First-principles data

Nb₅SeTe₃ (space group I4/m), random solid solution
functional: DFT (r2SCAN)
mixing energy: 9.8 meV per atom
solid-solution interaction parameter W: 0.118 eV per shared site
density: 7.97 g/cc
volume expansion relative to Vegard's rule: 0.5 %

YV₀.₇₅Fe₀.₂₅O₃ (space group Pnma), random solid solution
functional: r2SCAN+U
mixing energy: 4.1 meV per atom
solid-solution interaction parameter W: 0.109 eV per shared site
net spin magnetic moment per atom: 0.00 μ_B/atom
density: 5.57 g/cc
volume expansion relative to Vegard's rule: -0.2 %